First-principles data

ζ-Mn2N was studied in r2SCAN, where its root-mean-square displacement of Mn along one axis at 298 K equals 0.073 Å and its root-mean-square displacement of N along one axis at 298 K equals 0.074 Å.

Within r2SCAN+U, VO2(A) (space group #130) is found to have a root-mean-square displacement of V along one axis at 298 K of 0.063 Å and a root-mean-square displacement of O along one axis at 298 K of 0.083 Å.

Cu4(NH3)(CN2)2 (space group P63mc) was studied in r2SCAN, where its root-mean-square displacement of Cu along one axis at 298 K equals 0.134 Å, its root-mean-square displacement of C along one axis at 298 K equals 0.114 Å, its root-mean-square displacement of N along one axis at 298 K equals 0.132 Å and its root-mean-square displacement of H along one axis at 298 K equals 0.206 Å.

Within r2SCAN+U, Y2MnCrO6 (space group #14) is found to have a root-mean-square displacement of Y along one axis at 298 K of 0.065 Å, a root-mean-square displacement of Mn along one axis at 298 K of 0.059 Å, a root-mean-square displacement of Cr along one axis at 298 K of 0.055 Å and a root-mean-square displacement of O along one axis at 298 K of 0.073 Å.

Ba3CoRu2O9 (space group #164) was studied in r2SCAN+U, where its root-mean-square displacement of Ba along one axis at 298 K equals 0.073 Å, its root-mean-square displacement of Co along one axis at 298 K equals 0.069 Å, its root-mean-square displacement of Ru along one axis at 298 K equals 0.053 Å and its root-mean-square displacement of O along one axis at 298 K equals 0.081 Å.

Within r2SCAN, Sm2SiO4Te (space group #57) is found to have a root-mean-square displacement of Sm along one axis at 298 K of 0.076 Å, a root-mean-square displacement of Si along one axis at 298 K of 0.063 Å, a root-mean-square displacement of O along one axis at 298 K of 0.079 Å and a root-mean-square displacement of Te along one axis at 298 K of 0.084 Å.

Cs2PdH4 (space group #136) was studied in r2SCAN+rVV10, where its root-mean-square displacement of Cs along one axis at 298 K equals 0.185 Å, its root-mean-square displacement of Pd along one axis at 298 K equals 0.163 Å and its root-mean-square displacement of H along one axis at 298 K equals 0.229 Å.

Within r2SCAN, K2Mg(SO4)2·6H2O (space group P21/c) is found to have a root-mean-square displacement of K along one axis at 298 K of 0.166 Å, a root-mean-square displacement of Mg along one axis at 298 K of 0.122 Å, a root-mean-square displacement of H along one axis at 298 K of 0.185 Å, a root-mean-square displacement of S along one axis at 298 K of 0.125 Å and a root-mean-square displacement of O along one axis at 298 K of 0.157 Å.

FeSbTe (space group P21/c) was studied in r2SCAN, where its root-mean-square displacement of Fe along one axis at 298 K equals 0.068 Å, its root-mean-square displacement of Sb along one axis at 298 K equals 0.073 Å and its root-mean-square displacement of Te along one axis at 298 K equals 0.070 Å.

Within r2SCAN+U, Cr3B7O13I boracite is found to have a root-mean-square displacement of Cr along one axis at 298 K of 0.071 Å, a root-mean-square displacement of B along one axis at 298 K of 0.063 Å, a root-mean-square displacement of O along one axis at 298 K of 0.062 Å and a root-mean-square displacement of I along one axis at 298 K of 0.081 Å.

Within r2SCAN, francisite-type YCu3O2(SeO3)2Cl is found to have a root-mean-square displacement of Y along one axis at 298 K of 0.077 Å, a root-mean-square displacement of Cu along one axis at 298 K of 0.104 Å, a root-mean-square displacement of Se along one axis at 298 K of 0.082 Å, a root-mean-square displacement of Cl along one axis at 298 K of 0.211 Å and a root-mean-square displacement of O along one axis at 298 K of 0.104 Å.

K2TcF6 (space group #164) was studied in r2SCAN, where its root-mean-square displacement of K along one axis at 298 K equals 0.139 Å, its root-mean-square displacement of Tc along one axis at 298 K equals 0.102 Å and its root-mean-square displacement of F along one axis at 298 K equals 0.149 Å.

La3BeVS7 (space group P63) was studied in r2SCAN, where its root-mean-square displacement of La along one axis at 298 K equals 0.097 Å, its root-mean-square displacement of Be along one axis at 298 K equals 0.103 Å, its root-mean-square displacement of V along one axis at 298 K equals 0.085 Å and its root-mean-square displacement of S along one axis at 298 K equals 0.095 Å.

Within r2SCAN, CeNF (space group #129) is found to have a root-mean-square displacement of Ce along one axis at 298 K of 0.063 Å, a root-mean-square displacement of N along one axis at 298 K of 0.078 Å and a root-mean-square displacement of F along one axis at 298 K of 0.103 Å.

Cs2Ni3Se4 (space group #69) was studied in r2SCAN+rVV10, where its root-mean-square displacement of Cs along one axis at 298 K equals 0.136 Å, its root-mean-square displacement of Ni along one axis at 298 K equals 0.112 Å and its root-mean-square displacement of Se along one axis at 298 K equals 0.114 Å.

KNaZnP2O7 (space group #14) was studied in r2SCAN, where its root-mean-square displacement of K along one axis at 298 K equals 0.162 Å, its root-mean-square displacement of Na along one axis at 298 K equals 0.118 Å, its root-mean-square displacement of Zn along one axis at 298 K equals 0.102 Å, its root-mean-square displacement of P along one axis at 298 K equals 0.098 Å and its root-mean-square displacement of O along one axis at 298 K equals 0.126 Å.

BaPtF (space group R-3m) was studied in r2SCAN, where its root-mean-square displacement of Ba along one axis at 298 K equals 0.099 Å, its root-mean-square displacement of Pt along one axis at 298 K equals 0.087 Å and its root-mean-square displacement of F along one axis at 298 K equals 0.127 Å.

Within r2SCAN, KSmP2S6 (space group #4) is found to have a root-mean-square displacement of K along one axis at 298 K of 0.170 Å, a root-mean-square displacement of Sm along one axis at 298 K of 0.111 Å, a root-mean-square displacement of P along one axis at 298 K of 0.109 Å and a root-mean-square displacement of S along one axis at 298 K of 0.127 Å.

C12H24INaO6 (space group #148) was studied in r2SCAN+rVV10, where its root-mean-square displacement of Na along one axis at 298 K equals 0.128 Å, its root-mean-square displacement of H along one axis at 298 K equals 0.224 Å, its root-mean-square displacement of C along one axis at 298 K equals 0.167 Å, its root-mean-square displacement of O along one axis at 298 K equals 0.165 Å and its root-mean-square displacement of I along one axis at 298 K equals 0.229 Å.

K2Cu(SO4)Cl2 (space group Pnma) was studied in r2SCAN, where its root-mean-square displacement of K along one axis at 298 K equals 0.154 Å, its root-mean-square displacement of Cu along one axis at 298 K equals 0.157 Å, its root-mean-square displacement of S along one axis at 298 K equals 0.124 Å, its root-mean-square displacement of Cl along one axis at 298 K equals 0.154 Å and its root-mean-square displacement of O along one axis at 298 K equals 0.155 Å.

AgScS2 (space group P-3m1) was studied in r2SCAN, where its root-mean-square displacement of Ag along one axis at 298 K equals 0.194 Å, its root-mean-square displacement of Sc along one axis at 298 K equals 0.094 Å and its root-mean-square displacement of S along one axis at 298 K equals 0.095 Å.

Within r2SCAN+U, SrMnIrO6 (space group #149) is found to have a root-mean-square displacement of Sr along one axis at 298 K of 0.088 Å, a root-mean-square displacement of Mn along one axis at 298 K of 0.070 Å, a root-mean-square displacement of Ir along one axis at 298 K of 0.066 Å and a root-mean-square displacement of O along one axis at 298 K of 0.090 Å.

Within r2SCAN+rVV10, Cs3SbS4 (space group #62) is found to have a root-mean-square displacement of Cs along one axis at 298 K of 0.180 Å, a root-mean-square displacement of Sb along one axis at 298 K of 0.135 Å and a root-mean-square displacement of S along one axis at 298 K of 0.168 Å.

Within r2SCAN, melilite-type Y2Be2SiO7 is found to have a root-mean-square displacement of Y along one axis at 298 K of 0.062 Å, a root-mean-square displacement of Be along one axis at 298 K of 0.069 Å, a root-mean-square displacement of Si along one axis at 298 K of 0.056 Å and a root-mean-square displacement of O along one axis at 298 K of 0.071 Å.

Within r2SCAN+rVV10, Bi2Sn4Se7 (space group #12) is found to have a root-mean-square displacement of Bi along one axis at 298 K of 0.125 Å, a root-mean-square displacement of Sn along one axis at 298 K of 0.128 Å and a root-mean-square displacement of Se along one axis at 298 K of 0.127 Å.